1. HfCuGe in Pnma, (210) surface: r²SCAN r2SCAN energy change on adsorption of CH4 without dissociation -0.32 eV
2. InRh2Dy2 in Immm, No. 71, (112) face: r²SCAN r2SCAN energy change on adsorption of CH4 without dissociation -0.25 eV